Simulation summary

DFT (r2SCAN) predicts that Nb3NiSi2 in Pnma has a conventional cell volume of 358.1 Å³ and a number of atoms in the cell of 24.

LAK predicts that rock salt zirconium(III) nitride in Fm-3m has a conventional cell volume (8 atoms) of 99.19 Å³.

PET-OMAD-S (machine-learned potential) predicts that SiGa in P6$_{3}$/mmc has a conventional cell volume of 71.09 Å³ and a number of atoms in the cell of 4.

hybrid DFT (HSE06) predicts that BiInTe in P2$_{1}$/m has a conventional cell volume (6 atoms) of 213.8 Å³.